{"formula": "triclinic TiTaSbO6", "sg": "P-1, no. 2", "xc": "r²SCAN", "electron polaron level depth (E_CBM − ε_pol) [eV]": 1.19, "stabilization energy due to electron self-trapping [eV]": 0.49, "depth of the self-trapped electron level on Ti [eV]": 1.19}